With HISS, we obtain for PdIr5 [P4/mmm, tetragonal] a cell volume V of 83.74 Å³ and a number of formula units Z of 1.
With DFT-PBEsol, we obtain for TiCuZnIn [F-43m] a volume of the unit cell of 246.3 Å³ and a number of atoms in the cell of 16.